Computed values

According to DFT-r2SCAN, Fr2SiB4O9 (space group C2) has a hull distance of 0.0 meV/atom, a density of 4.68 g cm⁻³ and a ΔHf (incl. SOC) of -2.647 eV per atom.
At the r2SCAN+rVV10 level, La3SbN (space group P63/mmc) shows a compression modulus of 62 GPa.
According to r2SCAN+D4, AlMo3Si2ON8H3 (space group Cm) has a compression modulus of 138 GPa.
According to DFT (LDA), the (11-20) surface of Li2Mg2Cu (space group R-3m, no. 166) has an E_vac − EF of 3.85 eV.